Calculated properties

1. C20H12FeN8Pd (P-1), (110) surface, ending in N (out of C2HN) over H, H, C2H (out of C2HN) and C, from the bulk band edges: HSE06 surface ionization potential 6.07 eV
2. Pb2BaO2Te (P21/m), (100) facet: r2SCAN+rVV10 surface ionization potential 4.82 eV